Simulation summary

1. LaAuSb [P3m1]: r²SCAN+rVV10 interband ε2 (3 eV) 12, interband ε2 (5 eV) 9.7
2. Ba$_{3}$Ru$_{4}$Ga$_{4}$ [I$\bar{4}$3m, No. 217]: r2SCAN meta-GGA interband ε2 (3 eV) 12, interband ε2 (5 eV) 6.0
3. Y$_{2}$Au$_{3}$Ga$_{2}$ [C2/m, No. 12]: r2SCAN meta-GGA interband ε2 (3 eV) 11, interband ε2 (5 eV) 7.7
4. Ti$_{6}$Ge$_{2}$Sb [P$\bar{6}$2m, No. 189]: r2SCAN meta-GGA interband ε2 (0.5 eV) 52, interband ε2 (0.75 eV) 42, interband ε2 (1 eV) 42, interband ε2 (1.25 eV) 36, interband ε2 (1.5 eV) 30, interband ε2 (2 eV) 14
5. Zr$_{3}$Te$_{4}$ [P6$_{3}$/m, No. 176]: r²SCAN+rVV10 interband ε2 (3 eV) 6.8, interband ε2 (5 eV) 8.7
6. LaAgZn$_{2}$ [F$\bar{4}$3m, No. 216]: r2SCAN meta-GGA interband ε2 (0.5 eV) 48, interband ε2 (0.75 eV) 34, interband ε2 (1 eV) 29, interband ε2 (1.25 eV) 49, interband ε2 (1.5 eV) 38, interband ε2 (2 eV) 14
7. Zr3Fe2Zn3 [P-62m]: r2SCAN meta-GGA interband ε2 (0.5 eV) 73, interband ε2 (0.75 eV) 52, interband ε2 (1 eV) 45, interband ε2 (1.25 eV) 38, interband ε2 (1.5 eV) 30, interband ε2 (2 eV) 21
8. AuSn$_{2}$Bi [Cmcm, No. 63]: r²SCAN+rVV10 interband ε2 (3 eV) 9.8, interband ε2 (5 eV) 4.2
9. Hf$_{4}$Ir$_{3}$Pd [Pm, No. 6]: r2SCAN meta-GGA interband ε2 (0.5 eV) 71, interband ε2 (0.75 eV) 43, interband ε2 (1 eV) 30, interband ε2 (1.25 eV) 23, interband ε2 (1.5 eV) 20, interband ε2 (2 eV) 16
10. HgCd$_{2}$ [I4/mmm, No. 139]: r2SCAN meta-GGA interband ε2 (3 eV) 5.9, interband ε2 (5 eV) 1.1
11. Sc$_{4}$AsS$_{4}$ [I4/m, No. 87]: r2SCAN meta-GGA interband ε2 (3 eV) 5.3, interband ε2 (5 eV) 6.6
12. Ta$_{2}$Ni$_{3}$Ge [P6$_{3}$/mmc, No. 194]: r2SCAN meta-GGA interband ε2 (3 eV) 17, interband ε2 (5 eV) 9.8